Calculated properties

With r²SCAN, we obtain for Ba2Mg3Ag2 [C2/m] an ε′(633 nm) of -9.9 and an imaginary part of the dielectric function at 633 nm of 12.

Calculations on Cu6ZnSn [P-6m2] with r²SCAN yield an ε′(633 nm) of -11 and an imaginary part of the dielectric function at 633 nm of 5.8.